Computed values

* Ba6 Nb2 O11 (P1): r2SCAN (remark: without LO-TO splitting) top optical phonon 753 cm-1
* aktashite (Cu₆Hg₃As₄S₁₂), mercury vacancy defect, at the chemical potential limit most favorable to the defect: r2SCAN with HSE06 band edges formation energy with Fermi level in mid gap 0.11 eV
* Ir1 Ti3 V1 (Pm3̄m): r2SCAN magnetisation 0.19 T, spin polarisation at Fermi level -40 %
* Cu1 Pt1 W1 (P4/nmm): r2SCAN plasma frequency 5.25 eV, rms Fermi velocity 6.05 ×10⁵ m/s, resistivity times mean free path 12.3 ×10⁻¹⁶ Ω m², lowest plasma frequency 3.64 eV, highest plasma frequency 5.89 eV, resistivity times mean free path along best axis 9.71 ×10⁻¹⁶ Ω m²
* 6H-CdI₂ (P3̄m1), 300 K: r2SCAN+rVV10 frequency below which heat is carried in 100 nm grains (50%) 34 cm-1, frequency below which heat is carried in 100 nm grains (90%) 69 cm-1
* AgGaSeS (Cc), (11-1) surface, ending in Ag over S and, on the other side, ending in Se over Ga: r2SCAN mean surface energy 0.40 J/m², mean tensile surface stress averaged over directions 0.0 N/m
* Hg4 Mg1 S4 Se1 (R3m), (0001) biaxial strain, ε = -0.8%: r2SCAN+D3(BJ) volume 25 Å³/atom
* TaNb6Ir (Pm-3): r2SCAN plasma frequency 3.42 eV, rms Fermi velocity 2.67 ×10⁵ m/s, resistivity times mean free path 12.7 ×10⁻¹⁶ Ω m²
* Hf1 S2 Sn1 Te2 (P3̄m1), ε_biax = +2% in the (0001) plane, all other strains zero: rev-vdW-DF2 density of states within about 0.2 eV of the Fermi level 0.194 states/eV per atom, mean in-plane stress, positive in tension 2.265 GPa
* B16 Ca7 O48 Sb1 Zr8 (P1̄): PBE0 (remark: the magnetic order is undecided) net moment 0.0 μB/atom
* Ag4 Ca3 Mg2 (C2/m): r2SCAN unscreened plasma energy of free electrons 5.04 eV, least unscreened plasma energy over polarisations 3.93 eV, lowest plasmon 4.14 eV, width of clear window above plasmon 0.00 eV, plasmonic quality −ε1/ε2 at 633 nm 1.6, sunlight absorbed by an opaque piece 20 %
* Al8 Hf1 (I4/mmm): r2SCAN resistivity times mean free path along worst axis 12.6 ×10⁻¹⁶ Ω m²